DFT-PBEsol predicts that the Nb-Co compound NbCo2 (Fd-3m) has a unit-cell volume (24 atoms) of 292.2 Å³.

DFT-PBEsol gives Al2NP (R-3m) a volume of the conventional unit cell (hexagonal axes) of 141.6 Å³, a number of atoms in the cell of 12 and a volume per atom of 11.80 Å³.

DFT-r2SCAN gives CdSnP2 (cadmium tin diphosphide) (P-4m2) a cell volume of 101.8 Å³ and a number of atoms in the cell of 4.

DFT-r2SCAN predicts that ZrTa3Nb4N8 (P3m1) has a unit cell volume (Z = 1) of 172.7 Å³.

DFT (LDA) predicts that the scandium indium telluride ScIn3Te4 (I-42m) has a unit-cell volume of 465.6 Å³ and a number of formula units Z of 2.

DFT-r2SCAN predicts that the Sr-Mg-Ga compound Sr5MgGa4 (P4/mmm) has a unit-cell volume of 305.8 Å³ and a number of formula units Z of 1.

DFT-r2SCAN predicts that the rubidium mercury hydride Rb2HgH4 (P21/m) has a cell volume of 324.4 Å³, a number of formula units Z of 2 and a volume per atom of 23.17 Å³.

DFT-PBEsol gives SnSiGe2O8 (P-1) a volume of the conventional unit cell of 119.2 Å³ and a number of atoms in the cell of 12.

SCAN+rVV10 gives In3GaN4 (P-43m) a cell volume of 114.7 Å³ and a number of formula units Z of 1.

r²SCAN+rVV10 predicts that Ba4HgCdP4 (Cm) has a cell volume of 605.0 Å³ and a number of atoms in the cell of 20.

DFT-r2SCAN predicts that Be2AlB (Cmcm) has a volume of the unit cell of 145.6 Å³ and a number of atoms in the cell of 16.

DFT-PBEsol predicts that the hafnium vanadium nitride HfVN2 (P-6m2) has a volume of the unit cell of 47.05 Å³, a number of atoms in the cell of 4 and a volume per atom of 11.76 Å³.

DFT-PBEsol gives Na2La4Ta2S11O (P1) a unit-cell volume (Z = 1) of 438.5 Å³.

DFT-r2SCAN gives the zinc gallium aluminum arsenide ZnGa3Al2As6 (P-4m2) a conventional cell volume (12 atoms) of 272.8 Å³.

PET-OMat-S (machine-learned potential) predicts that AgSc2AsSe2 (I-4m2) has a unit cell volume of 339.5 Å³ and a number of atoms in the cell of 12.

r²SCAN+rVV10 gives the francium yttrium silver chloride Fr2YAgCl6 (Fm-3m) a cell volume (Z = 4) of 1216 Å³.

DFT-PBEsol predicts that HgZn7Se2Te4S2 (P1) has a conventional cell volume of 400.2 Å³ and a number of atoms in the cell of 16.

rev-vdW-DF2 predicts that AgCu2AsS4 (I-42m) has a volume of the unit cell (Z = 2) of 321.4 Å³.

DFT (LDA) gives the lead titanium selenide PbTiSe3 (P4mm) (remark: doubtful: it relaxed to a cell whose proportions differ from the given one's by over 8%) a cell volume (Z = 1) of 125.4 Å³ and a volume per atom of 25.07 Å³.

MACE-MPA-0 (machine-learned potential) predicts that the nickel cobalt germanide Ni2Co3Ge (P-3m1) has a conventional cell volume of 67.81 Å³ and a number of atoms in the cell of 6.

DFT-PBEsol gives the Ta-Co compound TaCo (P63/mmc) a cell volume V (Z = 6) of 164.0 Å³ and a volume per atom of 13.66 Å³.

DFT-r2SCAN gives MnCuSeS (R3m) a cell volume (hexagonal axes) of 247.2 Å³, a number of formula units Z of 3 and a volume per atom of 20.60 Å³.

DFT-PBEsol gives Fr2CsK3Cl6 (C2/m) a volume of the unit cell of 868.9 Å³ and a number of formula units Z of 2.

DFT-HSE06 gives the Cu-In compound Cu3In (Fm-3m) a volume of the conventional unit cell (Z = 4) of 229.4 Å³.

DFT-r2SCAN gives the Ni-Pt-Sn compound Ni3Pt4Sn (I4/mmm) a cell volume V of 226.6 Å³, a number of formula units Z of 2 and a volume per atom of 14.16 Å³.

DFT-HSE06 predicts that Ga2Cd4AgCuSe8 (Pm) has a conventional cell volume (Z = 1) of 420.5 Å³.

DFT-r2SCAN predicts that the tantalum rhenium boride Ta2ReB2 (P4/mbm) has a conventional cell volume of 119.0 Å³, a number of formula units Z of 2 and a volume per atom of 11.90 Å³.

EAM (force field) gives TaMo3 (Immm) a unit-cell volume (Z = 2) of 128.9 Å³ and a volume per atom of 16.11 Å³.

r²SCAN+D4 gives Ta2Sb3S4 (P-1) a volume of the unit cell of 859.3 Å³ and a number of atoms in the cell of 36.

rev-vdW-DF2 predicts that MoSSe (P-3m1) has a unit-cell volume of 117.5 Å³ and a number of atoms in the cell of 6.

r²SCAN+U gives the yttrium nickel oxide Y2Ni2O7 (Fd-3m) a unit cell volume of 944.2 Å³, a number of formula units Z of 8 and a volume per atom of 10.73 Å³.

PET-OMat-S+D3(BJ) (machine-learned potential) gives HfTiI8 (P2) a unit-cell volume of 382.1 Å³, a number of formula units Z of 1 and a volume per atom of 38.21 Å³.